- YAl2 (Fd-3m): PET-OMAD-S (machine-learned potential) unit cell volume (Z = 8) 474.5 Å³